First-principles data

Formula; Symmetry; Functional; Formation energy from the elements [eV per atom]
monoclinic La11Mn4Ge6; C2/m; r2SCAN; -0.62
tetragonal Sc2Ni9Sn; P4/mmm; r2SCAN; -0.28